Calculated properties

Q: What does MACE-MPA-0 (machine-learned potential) give for Mn3FeSi4 (R3)?
A: The volume of the conventional unit cell (hexagonal axes, 24 atoms) is 277.4 Å³.